DFT results

With HSE06, we obtain for Cs2 Mg3 Te4 (Ibam) a theoretical energy band gap of 3.4 eV.

With r²SCAN, we obtain for the (11-20) surface of Sm3MnGaS7 (P63) (ending in Sm over SmS2) (remark: 4f levels left out) a position of filled surface states above the valence band edge of 0.12 eV and a half the trace of the surface stress tensor (tensile positive) of 0.2 N/m.